Task: estimate the r2SCAN result for LaAuSi2 (Cmcm).
Answer: theoretical E_g (with SOC) 0.00 eV

Q: What does G₀W₀@HSE06 with spin-orbit coupling give for TlBiHg4S4 (F-43m) (start: HSE06)?
A: The classification margin from one-shot GW is 0.51 eV, the E_inv (G0W0, negative for inverted bands) is -0.88 eV and the lasting inversion energy E_inv at the G_0W_0 level is -0.51 eV.

Q: What does r2SCAN give for Si8Ge3C3Sn2 (#6) (at 3 GPa)?
A: The average volume per atom is 17.4 A^3/atom.

Q: What does r2SCAN give for BaCu2SiS4 (#23)?
A: The average Bader volume of Ba is 26.9 Å^3, the average Bader volume of Cu is 16.3 Å^3, the average Bader volume of Si is 5.8 Å^3 and the average Bader volume of S is 28.3 Å^3.